First-principles data

formula  symmetry  system  method  surface energy [J/m2]
PaNiSn  F-43m  (100) surface  DFT-r2SCAN  1.4
Mn₃Co₄Ge(001) surface  P4/mmm, #123  -  DFT-r2SCAN  2.0
RbLiO(001) surface  Pnma, #62  top layer Rb, then O  DFT-r2SCAN  0.3
TaWN(101̄0) surface  P31m, #157  4.5 Å film  r²SCAN+D3(BJ)-ATM  2.9
antiperovskite Cr₃GaN(310) surface  -  no spin  DFT-PBEsol  2.4
Ti₄Ge₃Si(014) surface  P2₁/m, #11  -  DFT-r2SCAN  1.2
AgMgBeAlTe₄(110) surface  Pc, #7  -  DFT-r2SCAN  0.3
LaLu₁₅O₁₆Se₈(131̄) surface  Cm, #8  -  DFT-r2SCAN  0.9